Task: estimate the r2SCAN result for In₂BC₂ (I4/mmm, No. 139).
Answer: cell volume (Z = 2) 134.7 Å³

Q: What does r2SCAN+rVV10 give for rhombohedral LaAlO₃ (R3̄c, No. 167)?
A: The cell volume (hexagonal axes) is 324.1 Å³ and the number of atoms in the cell is 30.